DFT results

r²SCAN run on K2AuCuTe2 (space group P-6m2) finished: unit-cell volume (Z = 1) = 181.7 Å³
r²SCAN run on La2ScAg3Sn4 (space group P-4m2) finished: cell volume V = 254.6 Å³, number of atoms in the cell = 10, volume per atom = 25.46 Å³
r²SCAN run on Mg3Ge2 (space group R-3c) finished: cell volume V (hexagonal axes, Z = 6) = 611.7 Å³
PET-OMat-S (machine-learned potential) run on Hf2Zr5TiC4N4 (space group C2/m) finished: volume of the conventional unit cell = 390.2 Å³, number of formula units Z = 2, volume per atom = 12.19 Å³
r²SCAN-L run on Ba2SnS4 (space group Ama2) finished: conventional cell volume = 848.2 Å³, number of atoms in the cell = 28
GGA-PBEsol run on Sc6As5Te (space group C2/m) finished: unit cell volume = 492.7 Å³, number of atoms in the cell = 24, volume per atom = 20.53 Å³
GGA-PBE run on SrCdDySbO6 (space group F-43m) finished: unit cell volume = 580.3 Å³, number of formula units Z = 4
r²SCAN+rVV10 run on K3BAs2 (space group C2/c) finished: cell volume = 726.5 Å³, number of atoms in the cell = 24
r²SCAN+U run on CuMnWO6 (space group P42nm) finished: unit cell volume = 185.8 Å³, number of atoms in the cell = 18
PET-OMat-S (machine-learned potential) run on BaLi (space group Pm-3m) finished: cell volume V = 86.24 Å³, number of atoms in the cell = 2, volume per atom = 43.12 Å³
r²SCAN+D3 run on rock-salt YN (space group Fm-3m) finished: unit cell volume = 116.2 Å³, number of formula units Z = 4
r²SCAN run on NaLiTaNbO6 (space group R3) finished: unit-cell volume (hexagonal axes, 30 atoms) = 340.0 Å³
revPBE run on Cs2HgSn3Se8 (space group P212121) (remark: it relaxed far from the starting structure) finished: unit-cell volume (56 atoms) = 2441 Å³, volume per atom = 43.59 Å³
CHGNet 0.3.0 (machine-learned potential) run on Li2RhPtGa4 (space group R-3m) finished: conventional cell volume (hexagonal axes) = 346.5 Å³, number of atoms in the cell = 24
r²SCAN run on LaAgPt2Tl2 (space group Cccm) finished: conventional cell volume = 534.4 Å³, number of formula units Z = 4
GGA-PBEsol run on Ag13In3 (space group Amm2) finished: conventional cell volume (Z = 2) = 560.2 Å³
r²SCAN run on TlSc(SeO4)2 (space group P-3m1) finished: unit cell volume = 206.6 Å³, number of formula units Z = 1, volume per atom = 17.22 Å³
HSE12s run on La3SnO (space group Pm-3m) finished: cell volume (5 atoms) = 129.0 Å³
GGA-PBE run on InGa2As2Sb (space group Imm2) finished: unit cell volume = 334.1 Å³, number of atoms in the cell = 12
r²SCAN+U run on CaFeF5 (space group C2/c) finished: unit-cell volume (Z = 4) = 405.4 Å³
PET-OMat-S (machine-learned potential) run on chalcopyrite ZnSiAs2 finished: unit cell volume = 355.9 Å³, number of formula units Z = 4, volume per atom = 22.25 Å³
GGA-PBEsol run on WFe4 (space group I4/m) (remark: doubtful) finished: unit-cell volume (Z = 2) = 110.8 Å³
GGA-PBEsol run on Au5Cu (space group P-3m1) finished: unit-cell volume (Z = 1) = 97.22 Å³, volume per atom = 16.20 Å³
HSE run on hexagonal CrH (space group P63/mmc) finished: unit-cell volume (Z = 2) = 35.16 Å³, volume per atom = 8.790 Å³
r²SCAN run on AlO(OH) (space group Pmn21) finished: cell volume V = 56.24 Å³, number of atoms in the cell = 8, volume per atom = 7.030 Å³
MACE-MPA-0 (machine-learned potential) run on Sc2AuZn (space group P4/mmm) finished: unit cell volume (4 atoms) = 77.11 Å³
r²SCAN run on In2Ga4PAs5 (space group P3m1) finished: volume of the conventional unit cell = 290.2 Å³, number of formula units Z = 1
HSE run on Cd2MnNbO6 (space group C2) (remark: not the ground state) finished: volume of the unit cell = 233.1 Å³, number of atoms in the cell = 20
r²SCANh run on chalcopyrite CdSnP2 (space group I-42d) finished: unit-cell volume = 405.6 Å³, number of formula units Z = 4
mBEEF run on IrO2 (space group P42/mnm) finished: unit cell volume (6 atoms) = 63.30 Å³
MACE-MPA-0 (machine-learned potential) run on Cs6B2S5O (space group Pm) finished: volume of the unit cell = 687.6 Å³, number of formula units Z = 1
PET-MAD-S 1.6 (machine-learned potential) run on Ag6Al (space group I4/mmm) finished: unit-cell volume (Z = 2) = 238.6 Å³